Computed values

Calculations on Ag1 In2 Li1 Se4 (I-4) with HSE06 hybrid DFT yield a calculated bandgap of 1.81 eV.
Experiment gives CdIn2Se4 (phase not stated) a band gap of 1.55 eV (298 K). With HSE06 hybrid DFT, we obtain for cadmium indium selenide (I-42m) a calculated bandgap of 1.73 eV.
Calculations on Al3 Nd1 O8 Pb2 (Pn-3m) with HSE06 hybrid DFT (remark: 4f levels left out) yield a calculated bandgap of 4.07 eV.
Calculations on Al3 C3 Cr2 V4 (C2/c) with r2SCAN meta-GGA yield a calculated bandgap of 0.00 eV.